{"compound": "Nb₀.₁₂₅Hf₀.₈₇₅O₂", "space_group": "P2₁/c", "system": "chemically disordered alloy", "method": "r2SCAN", "mean sizes of spin moments in atomic spheres (Nb) [μB]": 0.42}